DFT results

Pd4PtSc5 in P4/mmm
functional: r2SCAN
mean Bader basin volume (Sc): 10.7 Å³
mean Bader basin volume (Pd): 24.7 Å³
mean Bader basin volume (Pt): 25.9 Å³

CuF9K3Na2 in P21/m
functional: r2SCAN
mean Bader basin volume (K): 19.2 Å³
mean Bader basin volume (Na): 7.3 Å³
mean Bader basin volume (Cu): 6.8 Å³
mean Bader basin volume (F): 15.1 Å³

C8H10Cl3PTi in P-1
functional: r2SCAN+rVV10
mean Bader basin volume (Ti): 9.0 Å³
mean Bader basin volume (C): 9.6 Å³
mean Bader basin volume (P): 22.4 Å³
mean Bader basin volume (H): 6.3 Å³
mean Bader basin volume (Cl): 32.4 Å³

Mg2PdCuGe2 in Ibam
functional: r2SCAN
mean Bader basin volume (Mg): 6.5 Å³
mean Bader basin volume (Pd): 20.0 Å³
mean Bader basin volume (Cu): 14.8 Å³
mean Bader basin volume (Ge): 27.2 Å³

CdCl2H6N2 in C2/m
functional: r2SCAN+rVV10
mean Bader basin volume (Cd): 15.9 Å³
mean Bader basin volume (N): 15.8 Å³
mean Bader basin volume (H): 3.6 Å³
mean Bader basin volume (Cl): 30.6 Å³

BaBe2Ge2O7 in Pmn21
functional: r2SCAN
mean Bader basin volume (Ba): 24.1 Å³
mean Bader basin volume (Be): 1.4 Å³
mean Bader basin volume (Ge): 7.5 Å³
mean Bader basin volume (O): 14.3 Å³

BiCSc3 in Cmmm
functional: r2SCAN
mean Bader basin volume (Sc): 12.9 Å³
mean Bader basin volume (C): 18.3 Å³
mean Bader basin volume (Bi): 40.5 Å³

Cs2Hf2MgTe6 in C2/m
functional: r2SCAN+rVV10
mean Bader basin volume (Cs): 39.5 Å³
mean Bader basin volume (Mg): 6.8 Å³
mean Bader basin volume (Hf): 15.1 Å³
mean Bader basin volume (Te): 46.0 Å³

Co8YZr3 in R3m
functional: r2SCAN
mean Bader basin volume (Y): 13.7 Å³
mean Bader basin volume (Zr): 14.0 Å³
mean Bader basin volume (Co): 14.4 Å³

AsNi3 in Cmcm
functional: r2SCAN
mean Bader basin volume (Ni): 10.8 Å³
mean Bader basin volume (As): 15.1 Å³

Ba2MgUTe5 in Cmc21
functional: r2SCAN+rVV10
mean Bader basin volume (Ba): 28.8 Å³
mean Bader basin volume (Mg): 7.4 Å³
mean Bader basin volume (U): 23.1 Å³
mean Bader basin volume (Te): 47.4 Å³

IrLiPa in P4/nmm
functional: r2SCAN
mean Bader basin volume (Li): 3.7 Å³
mean Bader basin volume (Pa): 22.1 Å³
mean Bader basin volume (Ir): 32.2 Å³

C10H10Br6CuN2 in P-1
functional: r2SCAN+rVV10
mean Bader basin volume (N): 13.5 Å³
mean Bader basin volume (H): 5.3 Å³
mean Bader basin volume (Cu): 14.5 Å³
mean Bader basin volume (C): 10.2 Å³
mean Bader basin volume (Br): 38.0 Å³

Ni3SiY in P4mm
functional: r2SCAN
mean Bader basin volume (Y): 14.2 Å³
mean Bader basin volume (Ni): 14.7 Å³
mean Bader basin volume (Si): 14.0 Å³

Ga9Ir2 in Pc
functional: r2SCAN
mean Bader basin volume (Ir): 21.3 Å³
mean Bader basin volume (Ga): 15.3 Å³

Al2CrIr2PdTi2 in P-4m2
functional: r2SCAN
mean Bader basin volume (Ti): 9.1 Å³
mean Bader basin volume (Cr): 13.3 Å³
mean Bader basin volume (Ir): 25.8 Å³
mean Bader basin volume (Pd): 18.2 Å³
mean Bader basin volume (Al): 6.1 Å³